compound	symmetry	theory	result
Ni5Si3	P63/mcm	DFT (r2SCAN)	conventional cell volume 177.9 Å³; number of formula units Z 2
2H AlCu3 martensite	-	DFT (r2SCAN)	conventional cell volume 96.44 Å³; number of formula units Z 2
PtMoHfS6	P3m1	DFT (LDA)	conventional cell volume 164.0 Å³; number of atoms in the cell 9; volume per atom 18.22 Å³
CsCl-type AuLi	-	PBE+D3(BJ)	conventional cell volume 28.06 Å³; number of formula units Z 1
RhIrBaO6	P312	SevenNet-0 (machine-learned potential)	conventional cell volume 139.7 Å³; number of atoms in the cell 9; volume per atom 15.52 Å³
ZnLi2GeTe4	I-4	PET-OMat-S (machine-learned potential)	conventional cell volume (Z = 2) 491.2 Å³
Mn3Ta2Ge	P63/mmc	DFT (r2SCAN)	conventional cell volume (Z = 2) 167.3 Å³; volume per atom 13.94 Å³
In3Au3Ti2	Amm2	SevenNet-l3i5 (machine-learned potential)	conventional cell volume (Z = 2) 308.2 Å³
ZrC6	Im-3m	DFT-PBE	conventional cell volume (Z = 2) 102.2 Å³; volume per atom 7.300 Å³
Fr4BiAsP4	Fmm2	hybrid DFT (HSE06)	conventional cell volume 1688 Å³; number of formula units Z 4
GaAl2P2As	P3m1	GFN1-xTB (tight binding)	conventional cell volume 131.7 Å³; number of formula units Z 1; volume per atom 21.95 Å³
ZnMgO2	R-3m	SevenNet-l3i5 (machine-learned potential)	conventional cell volume (hexagonal axes) 119.0 Å³; number of formula units Z 3